{"formula": "ZrNb2Ru", "sg": "Immm", "xc": "r2SCAN", "Nb quadrupolar coupling constant C_Q (absolute value) [MHz]": 25.5, "highest nuclear quadrupole resonance frequency of niobium [MHz]": 4.24, "Ru-site V_zz [×10²¹ V/m²]": -4.87, "ruthenium electric field gradient (EFG) asymmetry parameter": 0.73, "Ru quadrupolar coupling constant C_Q (absolute value) [MHz]": 54.1, "highest nuclear quadrupole resonance frequency of ruthenium [MHz]": 15.0}
{"formula": "CsCeMo2O8", "sg": "P-3m1", "xc": "r2SCAN+U", "Mo quadrupolar coupling constant C_Q (absolute value) [MHz]": 0.305, "highest nuclear quadrupole resonance frequency of molybdenum [MHz]": 0.092}
{"formula": "CaZrTiIr2", "sg": "I-4m2", "xc": "r2SCAN", "Zr quadrupolar coupling constant C_Q (absolute value) [MHz]": 35.5, "highest nuclear quadrupole resonance frequency of zirconium [MHz]": 10.7, "Ti-site V_zz [×10²¹ V/m²]": 3.04, "titanium electric field gradient (EFG) asymmetry parameter": 0.00, "Ti quadrupolar coupling constant C_Q (absolute value) [MHz]": 18.1, "highest nuclear quadrupole resonance frequency of titanium [MHz]": 3.89}
{"formula": "Ni9CuSb2", "sg": "P4/mmm", "xc": "r2SCAN", "Sb quadrupolar coupling constant C_Q (absolute value) [MHz]": 21.6, "highest nuclear quadrupole resonance frequency of antimony [MHz]": 6.47}